At the r²SCAN level, Ca3Ta2O8 in I41/a shows a mean Bader basin volume (Ca) of 11.9 Å³, a mean Bader basin volume (Ta) of 9.4 Å³ and a mean Bader basin volume (O) of 14.5 Å³.

At the r2SCAN+rVV10 level, Ag2SbTe3 in Immm shows a resistivity times mean free path along worst axis of 20.8 ×10⁻¹⁶ Ω m².